DFT results

formula	symmetry	theory	result
GaHPo	Cm, #8	r²SCAN+rVV10	average QTAIM atomic volume of Ga 21.7 Å^3; average QTAIM atomic volume of H 10.1 Å^3; average QTAIM atomic volume of Po 46.1 Å^3
MgPbCs₂I₆	Fm-3m, #225	r²SCAN+rVV10	average QTAIM atomic volume of Cs 44.2 Å^3; average QTAIM atomic volume of Pb 25.1 Å^3; average QTAIM atomic volume of Mg 6.5 Å^3; average QTAIM atomic volume of I 53.1 Å^3
Zn₆Ni₆Sc	Immm, #71	DFT (r2SCAN)	average QTAIM atomic volume of Sc 11.1 Å^3; average QTAIM atomic volume of Ni 12.7 Å^3; average QTAIM atomic volume of Zn 13.1 Å^3
Rh₉MnV₂	P4/mmm, #123	DFT (r2SCAN)	average QTAIM atomic volume of V 9.0 Å^3; average QTAIM atomic volume of Mn 10.1 Å^3; average QTAIM atomic volume of Rh 14.9 Å^3